Computed values

Formula  Space group  Functional  Remark  Result  measured
marshite (CuI)  -  PBE+D3  -  frequency of the highest optical mode at Γ with LO–TO splitting 155 1/cm; ω$_{LO}$(q → 0) 155 1/cm  zone-centre LO phonon 151 cm⁻¹ (zincblende, 40 K)
Ba3V2O8  R-3m  r2SCAN+D3  -  frequency of the highest optical mode at Γ with LO–TO splitting 939 1/cm  -
rock-salt EuS  Fm-3m  r2SCAN  the same as without the splitting, since it is a metal in r²SCAN  frequency of the highest optical mode at Γ with LO–TO splitting 196 1/cm  zone-centre LO phonon 33 meV, or 266 cm⁻¹ (approximate value)
Ca12Al14O33  I-4  PBEsol, harmonic, on the crystal relaxed again in that  -  frequency of the highest optical mode at Γ with LO–TO splitting 912 1/cm  -